DFT results

Y₂Rh₃Ga₅ (Ibam) by isotropic Eliashberg theory in r2SCAN => T_c (isotropic Migdal–Eliashberg) 0.0 K
HfZrCN (R3m), spin-orbit: if heavy by Eliashberg theory (on r2SCAN's linear response, with PBEsol's spin-orbit correction) => T_c (isotropic Migdal–Eliashberg) 1.9 K, anisotropic Eliashberg T_c (r2SCAN, with any spin-orbit correction) 2.0 K, dimensionless e-ph coupling constant 0.48, logarithmic average phonon frequency ω_log in r2SCAN, including any spin-orbit correction 35.5 meV, Sommerfeld coefficient γ (r2SCAN, SOC-corrected where applicable) 3.29 mJ/(mol K²), clean-limit London penetration depth (r2SCAN, with any spin-orbit correction) 36 nm